Simulation summary

Compound; Symmetry; System; Method; Result
CO2; C2/c; -; MS2; calculated band gap 6.97 eV
claudetite (As2O3); P21/c; holes; HSE06+SOC; "Seebeck coefficient α for a doping density of 1e+18/cm³ at 600 K 747 μV/K; Seebeck coefficient α for a doping density of 1e+19/cm³ at 600 K 549 μV/K; Seebeck coefficient α for a doping density of 1e+20/cm³ at 600 K 352 μV/K; Seebeck coefficient α for a doping density of 1e+21/cm³ at 600 K 164 μV/K"
ε-Hf3N2; -; -; DFT (r2SCAN); "zz component of the N electric-field-gradient tensor in its principal axis system -0.54 ×10²¹ V/m²; quadrupole asymmetry parameter for nitrogen 0.00; N quadrupolar coupling constant C_Q (absolute value) 0.265 MHz; highest-frequency N NQR line 0.199 MHz"
CrFeRu2; Amm2; -; DFT (r2SCAN); "N_3d(E_F) of Cr in states/(eV·Cr atom) 0.88; N_3d(E_F) of Fe in states/(eV·Fe atom) 0.79; N_4d(E_F) of Ru in states/(eV·Ru atom) 0.86"